First-principles data

Calculations on Cr2Sb3 (C2/m) with r2SCAN yield a Cr 3d projected DOS at the Fermi level (states/eV per Cr atom) of 0.35, a Sb 5s projected DOS at the Fermi level (states/eV per Sb atom) of 0.021 and a Sb 5p projected DOS at the Fermi level (states/eV per Sb atom) of 0.30.
Calculations on orthorhombic La<sub>8</sub>RuRh<sub>3</sub> (C222) with r2SCAN yield a La 5d projected DOS at the Fermi level (states/eV per La atom) of 0.89, a La 4f projected DOS at the Fermi level (states/eV per La atom) of 0.076, a Ru 4d projected DOS at the Fermi level (states/eV per Ru atom) of 0.16 and a Rh 4d projected DOS at the Fermi level (states/eV per Rh atom) of 0.10.